{"formula": "GdSBr", "sg": "P4/nmm", "xc": "HSE06 hybrid DFT", "remark": "another spin order may be lower", "magnetic moment [μB per formula unit]": 7.00}
{"formula": "PtMgSi", "sg": "Pnma", "xc": "r2SCAN meta-GGA", "magnetic moment [μB per formula unit]": 0.00}
{"formula": "Tl4(SeO3)(SeO4)", "sg": "Cm", "xc": "r²SCAN+rVV10", "magnetic moment [μB per formula unit]": 0.00}
{"formula": "bismuth tantalate", "sg": "Cmc2_1", "xc": "r2SCAN meta-GGA", "magnetic moment [μB per formula unit]": 0.00}
{"formula": "Cu2PtSc8", "sg": "C2/m", "xc": "r2SCAN meta-GGA", "magnetic moment [μB per formula unit]": 0.00}
{"formula": "Ga6LiAs9", "sg": "F-43m", "xc": "r2SCAN meta-GGA", "magnetic moment [μB per formula unit]": 0.00}
{"formula": "Mn13Na10P12", "sg": "P4mm", "xc": "r2SCAN meta-GGA", "remark": "the magnetic order is undecided", "magnetic moment [μB per formula unit]": 5.03}
{"formula": "VTiO4", "sg": "P2_1/m", "xc": "DFT (PBEsol)", "magnetic moment [μB per formula unit]": 1.00}